Simulation summary

Q: What does r2SCAN give for rhombohedral K<sub>2</sub>VTe<sub>3</sub>O<sub>12</sub>(01-12) surface (space group R-3m)?
A: The surface formation energy is 0.8 J/m2.